{"compound": "Sr2ZnSe3O9", "space_group": "P-1", "method": "r²SCAN", "shear modulus [GPa]": 22.5, "Young's modulus [GPa]": 58.2, "Poisson ratio": 0.29, "density [g/cm³]": 4.55, "hydrostatic bulk modulus [GPa]": 46.2, "universal anisotropy index": 0.48}
{"compound": "Ti3GaO", "space_group": "Cmcm", "method": "r²SCAN", "shear modulus [GPa]": 80.9, "Young's modulus [GPa]": 209, "Poisson ratio": 0.29, "density [g/cm³]": 5.67, "hydrostatic bulk modulus [GPa]": 166, "universal anisotropy index": 1.2}
{"compound": "CrGdB4", "space_group": "Pbam", "method": "r²SCAN", "shear modulus [GPa]": 206, "Young's modulus [GPa]": 460, "Poisson ratio": 0.11, "density [g/cm³]": 6.98, "hydrostatic bulk modulus [GPa]": 198, "universal anisotropy index": 0.08}
{"compound": "Sn2OCN2", "space_group": "Pccn", "method": "r²SCAN", "shear modulus [GPa]": 19.7, "Young's modulus [GPa]": 47.1, "Poisson ratio": 0.20, "density [g/cm³]": 4.75, "hydrostatic bulk modulus [GPa]": 22.4, "universal anisotropy index": 1.8}
{"compound": "PdCo2", "space_group": "P-3m1", "method": "r²SCAN", "shear modulus [GPa]": 86.9, "Young's modulus [GPa]": 228, "Poisson ratio": 0.31, "density [g/cm³]": 10.1, "hydrostatic bulk modulus [GPa]": 205, "universal anisotropy index": 0.97}
{"compound": "BiSnNb", "space_group": "Fddd", "method": "r²SCAN", "shear modulus [GPa]": 64.6, "Young's modulus [GPa]": 160, "Poisson ratio": 0.24, "density [g/cm³]": 9.93, "hydrostatic bulk modulus [GPa]": 101, "universal anisotropy index": 0.04}
{"compound": "phenakite-type BeLi2F4", "method": "r²SCAN", "shear modulus [GPa]": 18.6, "Young's modulus [GPa]": 50.0, "Poisson ratio": 0.35, "density [g/cm³]": 2.19, "hydrostatic bulk modulus [GPa]": 53.9, "universal anisotropy index": 0.40}
{"compound": "Ti4GeN3", "space_group": "P6_3/mmc", "method": "r²SCAN", "shear modulus [GPa]": 140, "Young's modulus [GPa]": 347, "Poisson ratio": 0.24, "density [g/cm³]": 5.73, "hydrostatic bulk modulus [GPa]": 225, "universal anisotropy index": 0.05}
{"compound": "Pt2MgLa", "space_group": "R-3m", "method": "r²SCAN", "shear modulus [GPa]": 35.9, "Young's modulus [GPa]": 95.4, "Poisson ratio": 0.33, "density [g/cm³]": 10.7, "hydrostatic bulk modulus [GPa]": 93.5, "universal anisotropy index": 0.26}
{"compound": "NiZrBC", "space_group": "P4/nmm", "method": "r²SCAN", "shear modulus [GPa]": 121, "Young's modulus [GPa]": 309, "Poisson ratio": 0.27, "density [g/cm³]": 6.73, "hydrostatic bulk modulus [GPa]": 227, "universal anisotropy index": 0.31}
{"compound": "ScCu2F8", "space_group": "C2/m", "method": "r²SCAN", "shear modulus [GPa]": 34.6, "Young's modulus [GPa]": 90.6, "Poisson ratio": 0.31, "density [g/cm³]": 4.13, "hydrostatic bulk modulus [GPa]": 75.5, "universal anisotropy index": 1.7}
{"compound": "Ca2V2O7", "space_group": "C2/m", "method": "r²SCAN", "shear modulus [GPa]": 32, "Young's modulus [GPa]": 84}
{"compound": "Zn2Au8Cu", "space_group": "C2/m", "method": "r²SCAN", "shear modulus [GPa]": 20.9, "Young's modulus [GPa]": 59.8, "Poisson ratio": 0.43, "density [g/cm³]": 16.3, "hydrostatic bulk modulus [GPa]": 143, "universal anisotropy index": 2.3}
{"compound": "Ti3LaBa2O9", "space_group": "Cmmm", "method": "r²SCAN+U", "shear modulus [GPa]": 104, "Young's modulus [GPa]": 264, "Poisson ratio": 0.26, "density [g/cm³]": 6.16, "hydrostatic bulk modulus [GPa]": 185, "universal anisotropy index": 0.02}
{"compound": "Zn3Ba", "space_group": "R-3m", "method": "r²SCAN", "shear modulus [GPa]": 17.9, "Young's modulus [GPa]": 47.2, "Poisson ratio": 0.32, "density [g/cm³]": 5.67, "hydrostatic bulk modulus [GPa]": 42.7, "universal anisotropy index": 7.4}
{"compound": "Bi3Ca5O12", "space_group": "P-62m", "method": "r²SCAN", "shear modulus [GPa]": 58.1, "Young's modulus [GPa]": 148, "Poisson ratio": 0.27, "density [g/cm³]": 6.12, "hydrostatic bulk modulus [GPa]": 106, "universal anisotropy index": 0.15}
{"compound": "Sn2Sr6NF", "space_group": "Fm-3m", "method": "r²SCAN+rVV10", "shear modulus [GPa]": 35, "Young's modulus [GPa]": 83}
{"compound": "Ta2ScC2", "space_group": "C2/c", "method": "r²SCAN", "shear modulus [GPa]": 105, "Young's modulus [GPa]": 268, "Poisson ratio": 0.28, "density [g/cm³]": 10.5, "hydrostatic bulk modulus [GPa]": 203, "universal anisotropy index": 0.95}
{"compound": "LiCaO", "space_group": "P42/mmc", "method": "r²SCAN", "shear modulus [GPa]": 34, "Young's modulus [GPa]": 85}
{"compound": "Sb2O9S2", "space_group": "P4_12_12", "method": "r²SCAN", "shear modulus [GPa]": 16.7, "Young's modulus [GPa]": 39.0, "Poisson ratio": 0.17, "density [g/cm³]": 3.90, "hydrostatic bulk modulus [GPa]": 16.9, "universal anisotropy index": 0.87}
{"compound": "PbSc2Se4", "space_group": "Pnma", "method": "r²SCAN+rVV10", "shear modulus [GPa]": 32, "Young's modulus [GPa]": 83}
{"compound": "Ag3PdHf2", "space_group": "P4mm", "method": "r²SCAN", "shear modulus [GPa]": 49.6, "Young's modulus [GPa]": 133, "Poisson ratio": 0.34, "density [g/cm³]": 12.1, "hydrostatic bulk modulus [GPa]": 142, "universal anisotropy index": 3.7}
{"compound": "BaV2O10P2", "space_group": "P2_1/c", "method": "r²SCAN+U", "shear modulus [GPa]": 31.1, "Young's modulus [GPa]": 82.5, "Poisson ratio": 0.33, "density [g/cm³]": 3.90, "hydrostatic bulk modulus [GPa]": 77.4, "universal anisotropy index": 1.5}
{"compound": "AlHg2AgS4", "space_group": "I-42m", "method": "r²SCAN", "shear modulus [GPa]": 16.9, "Young's modulus [GPa]": 46.5, "Poisson ratio": 0.38, "density [g/cm³]": 5.86, "hydrostatic bulk modulus [GPa]": 63.2, "universal anisotropy index": 0.97}
{"compound": "GaTaHf", "space_group": "Ima2", "method": "r²SCAN", "shear modulus [GPa]": 106, "Young's modulus [GPa]": 262, "Poisson ratio": 0.23, "density [g/cm³]": 13.2, "hydrostatic bulk modulus [GPa]": 163, "universal anisotropy index": 0.15}
{"compound": "Sn3Ga2Sr2", "space_group": "C2/m", "method": "r²SCAN", "shear modulus [GPa]": 22.7, "Young's modulus [GPa]": 58.1, "Poisson ratio": 0.28, "density [g/cm³]": 5.84, "hydrostatic bulk modulus [GPa]": 43.0, "universal anisotropy index": 1.6}
{"compound": "ordered Ba2.5Sr0.5Ga2", "space_group": "C2/m", "method": "r²SCAN", "shear modulus [GPa]": 8.0, "Young's modulus [GPa]": 19.0, "Poisson ratio": 0.19, "density [g/cm³]": 4.05, "hydrostatic bulk modulus [GPa]": 6.8, "universal anisotropy index": 5.0}
{"compound": "Sn9Mg2O13", "space_group": "C2/m", "method": "r²SCAN", "shear modulus [GPa]": 39, "Young's modulus [GPa]": 95}
{"compound": "AlCuLa2Se5", "space_group": "Cmc2_1", "method": "r²SCAN", "shear modulus [GPa]": 32.9, "Young's modulus [GPa]": 84.3, "Poisson ratio": 0.28, "density [g/cm³]": 5.80, "hydrostatic bulk modulus [GPa]": 61.7, "universal anisotropy index": 0.38}
{"compound": "SnBaP", "space_group": "P4/nmm", "method": "r²SCAN+rVV10", "shear modulus [GPa]": 16.2, "Young's modulus [GPa]": 42.9, "Poisson ratio": 0.32, "density [g/cm³]": 4.94, "hydrostatic bulk modulus [GPa]": 40.0, "universal anisotropy index": 6.2}
{"compound": "V3SnO9", "space_group": "Cc", "method": "r²SCAN+U", "shear modulus [GPa]": 25.7, "Young's modulus [GPa]": 63.4, "Poisson ratio": 0.24, "density [g/cm³]": 3.28, "hydrostatic bulk modulus [GPa]": 38.2, "universal anisotropy index": 0.87}
{"compound": "rhodochrosite (MnCO3)", "space_group": "R-3c", "method": "r²SCAN+U+rVV10", "shear modulus [GPa]": 48, "Young's modulus [GPa]": 127}